[r²SCAN+rVV10] orthorhombic MnSeAt [#59]: saturation magnetization = 0.53 T, DOS spin polarization at E_F = 100 %
[r2SCAN] tetragonal Pd6PtAg [#123]: saturation magnetization = 0.23 T, DOS spin polarization at E_F = -60 %
[r²SCAN+U] monoclinic LaU2O6 [#4]: saturation magnetization = 0.28 T
[r2SCAN] Sc2V4Al3C3 i-MAX phase: saturation magnetization = 0.053 T, DOS spin polarization at E_F = 14 %
[r2SCAN] orthorhombic Fe2Pt3Cu2 [#65]: saturation magnetization = 0.90 T, DOS spin polarization at E_F = -42 %
[r2SCAN] Co3Ni4Pt2 [C2/m]: saturation magnetization = 1.05 T, DOS spin polarization at E_F = -69 %
[r²SCAN+U] monoclinic PuH2CP2O6 [#12]: saturation magnetization = 0.33 T
[r2SCAN] rhombohedral CaY [#166]: saturation magnetization = 0.099 T, DOS spin polarization at E_F = -10 %